First-principles data

Cd4Se5Zn [#160] / HSE06+D3 / cell volume (hexagonal axes) 797.7 Å³ / number of atoms in the cell 30 / volume per atom 26.59 Å³